r2SCAN+rVV10 with HSE06 band edges predicts that a Tm(0001)/MgF2(100) Schottky contact (remark: this method failed a lab check: a barrier's change between two metals on one substrate; 4f levels left out) has an electron barrier of 2.02 eV and a hole barrier of 7.61 eV.
r2SCAN+rVV10 with HSE06 band edges predicts that Fm-3m ThSe(100) on Pm-3m Na3OCl(100) (remark: this method failed a lab check: a barrier's change between two metals on one substrate) has an electron barrier of 0.13 eV and a hole barrier of 3.54 eV.
HSE06 gives Y3Ge5(0001)/Ge(111) contact with Si dopant atoms on interfacial Ge sites (1.2×10¹⁴ per cm²) (remark: an idealized interface; the same calculation in r2SCAN failed its lab check) an electron barrier of 0.11 eV and a hole barrier of 0.64 eV.
r2SCAN with HSE06 band edges predicts that TaSi2 on top of AlN(10-10) (remark: this method failed its lab check) has an electron barrier of 2.09 eV and a hole barrier of 3.52 eV.
r2SCAN+rVV10 with HSE06 band edges gives Bi(0001) on HfO2(100) (polar orthorhombic hafnia type) an electron barrier of 2.01 eV.
r2SCAN+rVV10 with HSE06 band edges gives P6222 NbGe2(0001) on Fm-3m CaSe(100) (remark: this method failed a lab check: a barrier's change between two metals on one substrate) an electron barrier of 1.10 eV and a hole barrier of 1.74 eV.
r2SCAN+rVV10 with HSE06 band edges gives a NiSb2(010)/Na3OCl(100) Schottky contact, lattice match 4 (remark: this method failed a lab check: a barrier's change between two metals on one substrate) an electron barrier of 1.31 eV and a hole barrier of 2.35 eV.
Experimentally, Ta on ZnS has a Schottky barrier for electrons of 1.1 eV (300 K, n-type, highest reported value). r2SCAN+rVV10 with HSE06 band edges predicts that a Ta(110)/cubic ZnS(110) Schottky contact (remark: this method failed a lab check: a barrier's change between two metals on one substrate) has an electron barrier of 0.70 eV and a hole barrier of 2.70 eV.
r2SCAN+rVV10 with HSE06 band edges predicts that Pb(001) on rock salt-structured LiCl(001) has an electron barrier of 3.57 eV.
r2SCAN with hybrid band edges gives amorphous Al0.5B0.5O0.91N0.39 on GaN (remark: a learned potential made the glass; this method failed a lab check: barrier for electrons) an electron barrier of 3.33 eV.
r2SCAN with HSE06 band edges predicts that V2AlC on top of AlSb(001) (remark: this method failed its lab check) has an electron barrier of 0.77 eV and a hole barrier of 0.80 eV.
r2SCAN with HSE06 band edges predicts that Pt2Ge on top of InAlP2(001) (remark: this method failed a lab check: a barrier's change between two contacts on one III–V crystal; this method failed a lab check: a barrier's change between two nitrides or other such compounds on Si or Ge) has an electron barrier of 0.94 eV and a hole barrier of 1.30 eV.
r2SCAN+rVV10 with HSE06 band edges gives the MoSi2(110)/1L arsenene contact (remark: this method failed a lab check: a barrier's change between two contacts, against spectra) an electron barrier of 0.753 eV and a hole barrier of 1.352 eV.
r2SCAN with hybrid band edges gives 1L MoS2 covered by Ga2O3 (remark: a learned potential made the glass; this method failed its lab check) an electron barrier of 0.221 eV and a hole barrier of 2.376 eV.
r2SCAN+rVV10 with HSE06 band edges predicts that Pm-3m LuMg(111) on P63/mmc MoSe2(0001) (remark: this method failed a lab check: a barrier's change between two metals on one substrate) has an electron barrier of 0.479 eV and a hole barrier of 0.922 eV.
r2SCAN+rVV10 with HSE06 band edges predicts that a MoP(0001)/Y2MoO6(110) Schottky contact (remark: this method failed a lab check: a barrier's change between two metals on one substrate) has an electron barrier of 0.49 eV and a hole barrier of 2.84 eV.
HSE06 gives CoSi2(001)//Si0.5Ge0.5(001) interface, Sb on Ge/Si site (1.62×10¹⁴ per cm²) (remark: a nearly equal site gives another shift; an idealized interface; the same calculation in r2SCAN failed its lab check) an electron barrier of 0.15 eV and a hole barrier of 0.78 eV.
r2SCAN+rVV10 with HSE06 band edges predicts that a Ti(0001)/P(010) Schottky contact (remark: this method failed a lab check: a barrier's change between two metals on one substrate) has an electron barrier of 0.23 eV and a hole barrier of 0.16 eV.
r2SCAN with HSE06 band edges predicts that IrO2 on top of AlP(110) (remark: this method failed a lab check: a barrier's change between two contacts on one III–V crystal; this method failed a lab check: a barrier's change between two nitrides or other such compounds on Si or Ge) has an electron barrier of 1.15 eV and a hole barrier of 1.11 eV.
r2SCAN+rVV10 with HSE06 band edges gives Ag(001) on Hf-terminated orthorhombic perovskite-structured SrHfO3(101) an electron barrier of 2.29 eV.
r2SCAN with HSE06 band edges predicts that ZrSi2 on GaSb(110) (remark: this method failed a lab check: a barrier's change between two contacts on one III–V crystal; this method failed a lab check: a barrier's change between two nitrides or other such compounds on Si or Ge) has an electron barrier of 0.340 eV and a hole barrier of 0.198 eV.
r2SCAN+rVV10 with HSE06 band edges gives P63/mmc Ho(0001) on P63mc GaN(10-10) (remark: this method failed a lab check: a barrier's change between two metals on one substrate; 4f levels left out) an electron barrier of 0.383 eV and a hole barrier of 2.82 eV.
r2SCAN+rVV10 with HSE06 band edges predicts that a W2B(101)/In2Si2O7(010) Schottky contact (remark: this method failed a lab check: a barrier's change between two metals on one substrate) has an electron barrier of 1.09 eV and a hole barrier of 3.69 eV.
r2SCAN with HSE06 band edges predicts that Lu5Si3 on Ge(001) has an electron barrier of 0.25 eV and a hole barrier of 0.41 eV.